{"compound": "CsLi2Cd2Cl7", "space_group": "I4/mmm", "method": "r2SCAN+rVV10", "electron effective mass [m_e]": 0.51}
{"compound": "AgBr4CoNa", "space_group": "I-4, no. 82", "method": "r2SCAN+U+rVV10", "electron effective mass [m_e]": 17.00}
{"compound": "FPSrZn", "space_group": "P4/nmm, no. 129", "method": "HSE06 with spin-orbit coupling where it matters, over all directions", "electron effective mass [m_e]": 0.27}
{"compound": "Ag2MnSnTe4", "space_group": "Pmn2_1, no. 31", "method": "r2SCAN+rVV10", "electron effective mass [m_e]": 0.26}
{"compound": "FO3SSb", "space_group": "P2_1/m, no. 11", "method": "LDA", "electron effective mass [m_e]": 1.19}
{"compound": "C26H32N2O2", "space_group": "P1, no. 1", "method": "r2SCAN+rVV10", "electron effective mass [m_e]": 4.80}
{"compound": "Cl4CsRe", "space_group": "Ama2, no. 40", "method": "r2SCAN+rVV10", "electron effective mass [m_e]": 31.00}
{"compound": "barium zinc oxysulfide", "space_group": "P3m1, no. 156", "method": "r²SCAN", "electron effective mass [m_e]": 0.28}